Simulation summary

According to hybrid DFT (HSE06), LiNpS2 (I41/amd) has a calculated E_gap of 0.95 eV.
At the hybrid DFT (HSE06) level, LaSb (P4/mmm) shows a calculated E_gap of 0.00 eV. As measured, LaSb (NaCl type, Fm-3m) has a band gap of 0 eV (a metal, no gap).
According to DFT (PBEsol), Rh4Co5Ni (P-6m2) (+2% uniaxial strain along [11-20]) has a calculated E_gap of 0.00 eV.
According to M06-HF, AgC2N3 (Pnma) (at 8 GPa) has a calculated E_gap of 10.03 eV.